Cd1 Hg1 S1 Se1 (#156), under biaxial strain of -0.8% in the (0001) plane by TPSS => E(ε) − E(0) 0.918 meV per atom, half-trace of the in-plane stress tensor (compression negative) -0.630 GPa